DFT results

monoclinic Au5Zn2Al2(010) (C2/m) (film thickness 8.7 Å) was studied in BLYP, where its computed band gap equals 0.00 eV.
orthorhombic Pd4Ga (Cmmm) was studied in PET-OMat-S (machine-learned potential), where its volume equals 16.3 Å³ per atom.